DFT results

formula	space group	case	theory	remark	result
MgAl1.25V0.75O4	I4_1/amd	randomly substituted solid solution	r2SCAN+U	-	mixing energy 11.9 meV/atom; interaction parameter 0.177 eV per shared site; density 3.83 g/cm³; volume above Vegard's law 0.3 %
Ca0.5Ba0.5MoO4	I4_1/a	randomly substituted solid solution	r2SCAN meta-GGA	-	mixing energy 24.4 meV/atom; interaction parameter 0.584 eV per shared site; density 4.64 g/cm³; volume above Vegard's law 0.4 %
Rh0.5Ga1.5Se3	Cc	randomly substituted solid solution	r2SCAN meta-GGA	The cell didn't keep the structure that is given, since its atoms moved up to 1.0 Å from their sites, so its values are those of a distorted form	mixing energy 82.0 meV/atom; interaction parameter 1.094 eV per shared site; density 5.32 g/cm³; volume above Vegard's law 2.2 %
Zn0.875Mg0.125GeO3	R-3	random alloy	r2SCAN meta-GGA	-	mixing energy -0.4 meV/atom; interaction parameter -0.020 eV per shared site; density 6.10 g/cm³; volume above Vegard's law 0.0 %
Ga0.255Al0.745As	F-43m	random alloy	r2SCAN meta-GGA	-	mixing energy 2.5 meV/atom; interaction parameter 0.026 eV per shared site; density 4.10 g/cm³; volume above Vegard's law 0.0 %
V2.5Ti1.5O7	P1	randomly substituted solid solution	r2SCAN+U	-	mixing energy -42.6 meV/atom; interaction parameter -0.500 eV per shared site; net spin moment 0.41 μB/atom; density 4.51 g/cm³; volume above Vegard's law 0.2 %
Cu2ZnSi0.375Ge0.625S4	Pmn2_1	randomly substituted solid solution	r2SCAN meta-GGA	-	mixing energy 0.8 meV/atom; interaction parameter 0.028 eV per shared site; density 4.27 g/cm³; volume above Vegard's law 0.0 %
Gd0.625Lu0.375TaO4	P2/c	randomly substituted solid solution	r2SCAN meta-GGA	-	mixing energy 2.8 meV/atom; interaction parameter 0.072 eV per shared site; density 9.16 g/cm³; volume above Vegard's law 0.0 %
Zn0.75Mg0.25Te	P6_3mc	randomly substituted solid solution	r2SCAN+rVV10	-	mixing energy 12.5 meV/atom; interaction parameter 0.134 eV per shared site; density 5.16 g/cm³; volume above Vegard's law 0.0 %
Ti0.267Hf0.733S3	P2_1/m	randomly substituted solid solution	r2SCAN+rVV10	-	mixing energy 5.4 meV/atom; interaction parameter 0.110 eV per shared site; density 4.98 g/cm³; volume above Vegard's law 0.4 %
La3Ir0.125Ta0.875O7	Cmcm	random alloy	r2SCAN meta-GGA	The cell didn't keep the structure that is given, since the atoms of one kind of site moved 0.14 Å together, so its values are those of a distorted form	mixing energy 0.6 meV/atom; interaction parameter 0.064 eV per shared site; density 7.16 g/cm³; volume above Vegard's law 0.4 %
ZnSnSb1.5P0.5	I-42d	random alloy	r2SCAN+rVV10	-	mixing energy 28.3 meV/atom; interaction parameter 0.302 eV per shared site; density 5.54 g/cm³; volume above Vegard's law -0.2 %
Ag1.5Ni1.5Pt	Pm-3m	randomly substituted solid solution	r2SCAN meta-GGA	-	mixing energy 154.6 meV/atom; interaction parameter 0.825 eV per shared site; net spin moment 0.38 μB/atom; density 12.79 g/cm³; volume above Vegard's law 2.2 %
CdS0.25Se0.75	P63mc	random alloy	r2SCAN+rVV10	-	mixing energy 2.8 meV/atom; interaction parameter 0.030 eV per shared site; density 5.42 g/cm³; volume above Vegard's law -0.1 %